We ran HSE06 hybrid DFT on tetragonal VNi2Si2 (vanadium nickel silicide) (I4/mmm, No. 139) and found that its conventional cell volume is 121.9 Å³ and its number of formula units Z is 2.
We ran r2SCAN meta-GGA on LiY2CuSe4 (R3m) and found that its cell volume V (hexagonal axes) is 556.1 Å³, its number of formula units Z is 3 and its volume per atom is 23.17 Å³.
When cubic Ba2InNbO6 (barium indium niobium oxide) (Fm-3m, No. 225) is calculated with DFT (PBEsol), the unit cell volume is 565.3 Å³ and the number of formula units Z is 4.
We ran DFT (PBEsol) on TaV4WC6 (P-6) and found that its cell volume V is 116.4 Å³ and its number of atoms in the cell is 12.
We ran r2SCAN meta-GGA on tetragonal Ba2TiSnO6 (barium titanium tin oxide) (P4/mmm, No. 123) and found that its volume of the unit cell (10 atoms) is 134.7 Å³ and its volume per atom is 13.47 Å³.
We ran DFT (PBE) on tetragonal intermetallic NiIr5Cu4 (P4/n, No. 85) and found that its volume of the unit cell is 264.8 Å³, its number of atoms in the cell is 20 and its volume per atom is 13.24 Å³.
We ran MACE-MPA-0 (machine-learned potential) on rhombohedral Pb5STe4 (R3m, No. 160) (remark: doubtful: it relaxed to a cell whose proportions differ from the given one's by over 8%) and found that its cell volume (hexagonal axes) is 1326 Å³ and its number of formula units Z is 3.
We ran MACE-MPA-0 (machine-learned potential) on monoclinic CaIn2C2 (calcium indium carbide) (P2/m, No. 10) and found that its cell volume (5 atoms) is 93.76 Å³.